Simulation summary

Within r2SCAN, cubic Au₂CuMn in Fm3̄m is found to have a reflectance (450 nm) of 57 %, a reflectance (550 nm) of 59 %, a reflectance (633 nm) of 65 % and a reflectance (650 nm) of 67 %.

Within r2SCAN, PtCu2Au2 in Cmmm is found to have a reflectance (450 nm) of 54 %, a reflectance (550 nm) of 60 %, a reflectance (633 nm) of 62 % and a reflectance (650 nm) of 62 %.

cubic ZnCuPdHf in F4̄3m was studied in r2SCAN, where its reflectance (450 nm) equals 35 %, its reflectance (550 nm) equals 36 %, its reflectance (633 nm) equals 59 % and its reflectance (650 nm) equals 61 %.

Within r2SCAN, MgNbRh2 in Fm-3m is found to have a reflectance (450 nm) of 55 %, a reflectance (550 nm) of 47 %, a reflectance (633 nm) of 42 % and a reflectance (650 nm) of 43 %.

Within r2SCAN+rVV10, Ba4Pt2I in R-3m is found to have a reflectance (450 nm) of 13 %, a reflectance (550 nm) of 13 %, a reflectance (633 nm) of 32 % and a reflectance (650 nm) of 35 %.

Within r2SCAN, Sc4ZnAl3 in R-3m is found to have a reflectance (450 nm) of 53 %, a reflectance (550 nm) of 59 %, a reflectance (633 nm) of 60 % and a reflectance (650 nm) of 60 %.

CaCu2Zn5 in Immm was studied in r2SCAN, where its reflectance (450 nm) equals 72 %, its reflectance (550 nm) equals 83 %, its reflectance (633 nm) equals 84 % and its reflectance (650 nm) equals 84 %.

Within r2SCAN, monoclinic Co₂Ti₃Zr₄ in C2/m is found to have a reflectance (450 nm) of 54 %, a reflectance (550 nm) of 56 %, a reflectance (633 nm) of 58 % and a reflectance (650 nm) of 58 %.